Computed values

Q: What does r2SCAN+rVV10 shifted to the HSE06 gap give for LaRbTeBr2 (space group Cmcm)?
A: The refractive index along the a axis at 589 nm is 2.33, the refractive index n along [010] at λ = 589 nm is 2.03 and the c-axis refractive index at 589 nm is 2.30.

Q: What does r2SCAN+rVV10 give for MoTa4S8 (space group P-3m1)?
A: The absolute value of the spin moment μ_S at the Mo site (SOC included) is 0.25 μ_B and the total spin magnetic moment with spin-orbit coupling is 0.80 μB per formula unit.

Q: What does r2SCAN+U shifted to the HSE06 gap give for NiS3O9 (space group Cc)?
A: The long-wavelength refractive index is 1.66, the ε_∞ is 2.75, the refractive index at a wavelength of 589 nm is 1.69, the double refraction at long wavelengths is 0.111, the birefringence Δn at 589 nm is 0.124 and the ν_d is 31.

Q: What does r2SCAN meta-GGA give for AlNbO4 (aluminum orthoniobate) (space group Pnc2)?
A: The static dielectric constant is 23.
As measured, AlNbO4 (C2/m) has a static permittivity of 12 (ceramic, microwave frequency).

Q: What does r2SCAN meta-GGA give for LiGaCl4 (space group P21/c)?
A: The gallium 4s occupation number per atom is 0.9, the barycentre of the filled part of the Ga 4s band referenced to the valence band edge E_v is -7.28 eV, the gallium 4p occupation number per atom is 1.5, the chlorine 3p occupation number per atom is 5.5 and the barycentre of the filled part of the Cl 3p band referenced to the valence band edge E_v is -1.21 eV.

Task: estimate the r2SCAN meta-GGA result for IrZrHf2 (space group Cmcm).
Answer: resistivity–mean free path product along the worst axis 23.0 ×10⁻¹⁶ Ω m²

Q: What does HSE06 hybrid DFT give for the C_{O}–Hf_{Ga} pair in beta-gallium sesquioxide (remark: the host may rearrange around C_O–Hf_Ga(+3); the host may rearrange around C_O–Hf_Ga(+2))?
A: The triple donor level (+3/+2) above E_v is 1.90 eV and the triple donor level (+3/+2) below E_c is 2.29 eV.

Q: What does r2SCAN + SOC give for BaYAlS4 (space group P21/m)?
A: The magnitude of the valence-band spin splitting is 0.00 meV, the valence-band spin-splitting strength α_v is 0.00 eV Å, the conduction-electron spin splitting is 0.00 meV and the spin-splitting strength α in the conduction band is 0.00 eV Å.

Task: estimate the r2SCAN+U shifted to the HSE06 gap result for WGaBa2O6 (space group R-3m).
Answer: computed absorption onset energy minus bandgap 0.07 eV, optical absorption edge at 10 μm⁻¹ (direct transitions only) 4.13 eV, direct absorption coefficient at 589 nm 2.1 per μm and maximum theoretical PV efficiency for a 0.5-micrometer-thick absorber (direct absorption only) 20.7 %

Task: estimate the r2SCAN meta-GGA result for CdAuLa (space group P-62m).
Answer: density of electronic states at ε_F 0.81 per eV per atom

Task: estimate the DFT-LDA result for the P_{Te} defect in rock-salt gallium monotelluride (1 in 16).
Answer: DOS near E_F (about ±0.4 eV) 0.353 states/eV per atom

Task: estimate the PET-MAD-S 1.6 (machine-learned potential) result for α-NbO2 (space group I41/a).
Answer: lowest optical phonon frequency at Γ (imaginary shown as negative) 57.31 cm⁻¹